Calculated properties

DFT (r2SCAN) gives Ca2MnN2 (C2/m, monoclinic) a 3d orbital population per Mn atom (occupied states) of 5.5, a barycentre of the filled part of the Mn 3d band referenced to the valence band edge Ev of -2.29 eV, a 2p orbital population per N atom (occupied states) of 4.6 and a barycentre of the filled part of the N 2p band referenced to the valence band edge Ev of -3.30 eV. DFT (r2SCAN) predicts that La2Ag2O2TeSe (P4mm) has a 4p orbital population per Se atom (occupied states) of 4.8 and a barycentre of the filled part of the Se 4p band referenced to the valence band edge Ev of -2.70 eV. DFT (r2SCAN) predicts that Mg2Mn3ScS8 (C2/m) has a 3d orbital population per Mn atom (occupied states) of 5.2, a manganese 3d band centre (filled states only, Fermi level at zero) of -3.44 eV, a 3d orbital population per Sc atom (occupied states) of 1.6, a 3p orbital population per S atom (occupied states) of 5.0 and a sulfur 3p band centre (filled states only, Fermi level at zero) of -3.13 eV. DFT (r2SCAN) gives Mg4Rh7As6 (Im-3m) a 4d orbital population per Rh atom (occupied states) of 8.4, a rhodium 4d band centre (filled states only, Fermi level at zero) of -3.02 eV, a 4s orbital population per As atom (occupied states) of 1.6, an arsenic 4s band centre (filled states only, Fermi level at zero) of -12.21 eV, a 4p orbital population per As atom (occupied states) of 3.7 and an arsenic 4p band centre (filled states only, Fermi level at zero) of -4.64 eV. r²SCAN+U predicts that CsSrNpBr6 (P-31c, trigonal) has a 5p orbital population per Cs atom (occupied states) of 6.0, a barycentre of the filled part of the Cs 5p band referenced to the valence band edge Ev of -7.72 eV, a 6d orbital population per Np atom (occupied states) of 1.7, a 5f orbital population per Np atom (occupied states) of 4.2, a barycentre of the filled part of the Np 5f band referenced to the valence band edge Ev of -0.30 eV and a 4p orbital population per Br atom (occupied states) of 5.6. DFT (r2SCAN) predicts that La2Hf2O7 (P2_1, monoclinic) has a 5d orbital population per La atom (occupied states) of 1.1, a barycentre of the filled part of the La 5d band referenced to the valence band edge Ev of -2.18 eV, a 4f orbital population per La atom (occupied states) of 0.2, a barycentre of the filled part of the La 4f band referenced to the valence band edge Ev of -1.22 eV, a 5d orbital population per Hf atom (occupied states) of 1.7 and a barycentre of the filled part of the Hf 5d band referenced to the valence band edge Ev of -2.64 eV. r²SCAN+rVV10 predicts that CsCu3S2 (P-3m1, trigonal) has a 5p orbital population per Cs atom (occupied states) of 6.0, a barycentre of the filled part of the Cs 5p band referenced to the valence band edge Ev of -8.42 eV, a 3d orbital population per Cu atom (occupied states) of 9.7, a barycentre of the filled part of the Cu 3d band referenced to the valence band edge Ev of -2.18 eV, a 3p orbital population per S atom (occupied states) of 5.0 and a barycentre of the filled part of the S 3p band referenced to the valence band edge Ev of -3.50 eV. DFT (r2SCAN) gives Hf2CoRh (P4/mmm, tetragonal) a 5d orbital population per Hf atom (occupied states) of 3.0, a hafnium 5d band centre (filled states only, Fermi level at zero) of -2.88 eV, a 3d orbital population per Co atom (occupied states) of 7.7, a cobalt 3d band centre (filled states only, Fermi level at zero) of -2.56 eV, a 4d orbital population per Rh atom (occupied states) of 8.2 and a rhodium 4d band centre (filled states only, Fermi level at zero) of -3.57 eV. DFT (r2SCAN) predicts that CsLi6NbO6 (R-3m) has a 5p orbital population per Cs atom (occupied states) of 5.9, a barycentre of the filled part of the Cs 5p band referenced to the valence band edge Ev of -7.22 eV, a 4d orbital population per Nb atom (occupied states) of 2.6, a barycentre of the filled part of the Nb 4d band referenced to the valence band edge Ev of -3.13 eV, a 2p orbital population per O atom (occupied states) of 5.2 and a barycentre of the filled part of the O 2p band referenced to the valence band edge Ev of -1.59 eV. DFT (r2SCAN) gives Sr3Au2Ge2 (C2/m, monoclinic) a 5d orbital population per Au atom (occupied states) of 9.8, a gold 5d band centre (filled states only, Fermi level at zero) of -4.59 eV, a 4s orbital population per Ge atom (occupied states) of 1.7, a germanium 4s band centre (filled states only, Fermi level at zero) of -8.01 eV, a 4p orbital population per Ge atom (occupied states) of 3.6 and a germanium 4p band centre (filled states only, Fermi level at zero) of -1.82 eV. DFT (r2SCAN) gives CaRhSi (P2_1/c, monoclinic) a 4d orbital population per Rh atom (occupied states) of 8.6, a rhodium 4d band centre (filled states only, Fermi level at zero) of -2.61 eV, a 3p orbital population per Si atom (occupied states) of 3.1 and a silicon 3p band centre (filled states only, Fermi level at zero) of -3.00 eV. r²SCAN+U+rVV10 gives Li4MoBr6F (F-43m, cubic) a 4d orbital population per Mo atom (occupied states) of 4.4, a barycentre of the filled part of the Mo 4d band referenced to the valence band edge Ev of -2.39 eV, a 4p orbital population per Br atom (occupied states) of 5.5, a barycentre of the filled part of the Br 4p band referenced to the valence band edge Ev of -1.76 eV, a 2p orbital population per F atom (occupied states) of 5.9 and a barycentre of the filled part of the F 2p band referenced to the valence band edge Ev of -4.75 eV. r²SCAN+U predicts that Mn3Cr2V(PO4)6 (P1) has a 3p orbital population per P atom (occupied states) of 1.0, a barycentre of the filled part of the P 3p band referenced to the valence band edge Ev of -6.82 eV, a 2p orbital population per O atom (occupied states) of 5.0 and a barycentre of the filled part of the O 2p band referenced to the valence band edge Ev of -4.66 eV. r²SCAN+rVV10 gives Ag2InSe2S (Cc, monoclinic) a 4d orbital population per Ag atom (occupied states) of 9.7, a silver 4d band centre (filled states only, Fermi level at zero) of -3.55 eV, a 5s orbital population per In atom (occupied states) of 1.0, an indium 5s band centre (filled states only, Fermi level at zero) of -6.27 eV, a 5p orbital population per In atom (occupied states) of 1.6 and a 4p orbital population per Se atom (occupied states) of 4.6. DFT (r2SCAN) gives Dy2Be2GeO7 (P-42_1m, tetragonal) a 2p orbital population per O atom (occupied states) of 5.0 and a barycentre of the filled part of the O 2p band referenced to the valence band edge Ev of -2.09 eV. DFT (r2SCAN) predicts that Nd2Ti4O11 (C2/c) has a 5d orbital population per Nd atom (occupied states) of 1.1, a barycentre of the filled part of the Nd 5d band referenced to the valence band edge Ev of -2.49 eV, a 3d orbital population per Ti atom (occupied states) of 2.0, a barycentre of the filled part of the Ti 3d band referenced to the valence band edge Ev of -2.71 eV, a 2p orbital population per O atom (occupied states) of 4.9 and a barycentre of the filled part of the O 2p band referenced to the valence band edge Ev of -1.88 eV.